Calculated properties

At the DFT (r2SCAN) level, MnNbO3 in P-1 (start: r²SCAN) shows a band gap of the r2SCAN run from which G0W0 starts of 0.81 eV.